Computed values

When K2IrCl2Br4 (C2/m) is calculated with r2SCAN, the unit-cell volume (18 atoms) is 521.6 Å³. When Rb3Cu3P2 (R-3m) is calculated with r²SCAN+rVV10, the unit-cell volume (hexagonal axes, Z = 3) is 598.8 Å³. We ran PBEsol on wurtzite CdO and found that its unit-cell volume is 64.34 Å³, its number of formula units Z is 2 and its volume per atom is 16.09 Å³. We ran r²SCAN+U on In2CrO3 (Pm) and found that its unit-cell volume (72 atoms) is 1036 Å³. When Y3Sc2AlIn2N8 (P2/m) is calculated with PBEsol, the unit-cell volume (16 atoms) is 198.7 Å³. When Ag2InSn (P4/mmm) is calculated with PBEsol, the unit-cell volume (4 atoms) is 81.42 Å³. When NbRuIrCo (Pmmm) is calculated with MACE-MPA-0 (machine-learned potential), the unit-cell volume is 56.49 Å³ and the number of formula units Z is 1. When Fe29InO40 (I-4) is calculated with r²SCAN+U, the unit-cell volume (Z = 2) is 1522 Å³.